Simulation summary

According to r2SCAN, CdGeSb2Te4I2 in P-3m1, trigonal has a net magnetic moment of 0.00 μB/atom. At the r2SCAN level, La5Ge3 in P63/mcm, hexagonal (remark: the magnetic order is undecided) shows a net magnetic moment of 0.16 μB/atom. At the r2SCAN level, VHfSeTe3 in Pm, monoclinic (at the lattice parameters of HfNbSeTe3) shows a net magnetic moment of 0.24 μB/atom. At the r2SCAN level, ZnCo4Ti3 in R-3m, rhombohedral shows a net magnetic moment of 0.25 μB/atom. According to r2SCAN, Sc4Te5Se in C2/m, monoclinic has a net magnetic moment of 0.00 μB/atom. According to r2SCAN, Al4PtCo3 in P4/mmm, tetragonal has a net magnetic moment of 0.00 μB/atom. According to HSE06+D3, NaCl-type UN has a net magnetic moment of 0.12 μB/atom. According to r2SCAN, the (10-10) surface of VGaO3 in P63/mmc (8.2 Å film) has a net magnetic moment of 0.40 μB/atom.